{"formula": "YTiFe11C", "sg": "Imm2", "xc": "r²SCAN + spin-orbit coupling", "orbital contribution to the C magnetic moment with spins oriented along the a axis [μ_B]": -0.002}